Within r2SCAN meta-GGA, lanthanum nickel palladium phosphide (La2Ni3PdP4) in P-4m2 is found to have a unit cell volume of 160.5 Å³ and a number of formula units Z of 1. Rb6HCl2F3 in C2/m was studied in r2SCAN+rVV10, where its unit cell volume (24 atoms) equals 639.8 Å³. Within r2SCAN meta-GGA, MnCo5Al4 intermetallic in R-3m is found to have a unit cell volume (hexagonal axes, 30 atoms) of 341.1 Å³. Hf3Pt intermetallic in P6_3/mmc was studied in r2SCAN meta-GGA, where its unit cell volume equals 156.5 Å³, its number of atoms in the cell equals 8 and its volume per atom equals 19.56 Å³.